We ran Eliashberg theory (on r2SCAN's linear response, with PBEsol's spin-orbit correction) on Sn4InAg3Ba2 (space group P-4m2) and found that its Sommerfeld coefficient γ (r2SCAN, SOC-corrected where applicable) is 17.00 mJ/(mol K²), its superconducting transition temperature from anisotropic Eliashberg theory in r2SCAN, including any correction for spin-orbit coupling is 1.8 K, its r2SCAN electron-phonon coupling constant λ including any spin-orbit correction is 0.69, its Tc (iso. Eliashberg, r2SCAN, incl. any SOC correction) is 1.6 K, its clean-limit λL (r2SCAN, SOC-corrected where applicable) is 63 nm and its clean-limit coherence length (r2SCAN, with any SOC correction) is 324 nm.
We ran DFT (r2SCAN) on RbTl(HF2)2 (space group I422) and found that its average QTAIM charge of Rb is 0.91 e, its average QTAIM charge of Tl is 0.89 e, its average QTAIM charge of H is 0.73 e and its average QTAIM charge of F is -0.81 e.
When Na2SrMnBr8 (space group P2/m) is calculated with r2SCAN+U+rVV10, the hull distance is 109 meV per atom and the volumetric mass density is 3.89 g/cm3.
We ran DFT (r2SCAN) on Sn5Pt2 (space group R-3m) and found that its interband contribution to ε2 at 0.5 eV is 66, its interband contribution to ε2 at 0.75 eV is 51, its interband contribution to ε2 at 1 eV is 58, its interband contribution to ε2 at 1.25 eV is 40, its interband contribution to ε2 at 1.5 eV is 31 and its interband contribution to ε2 at 2 eV is 34.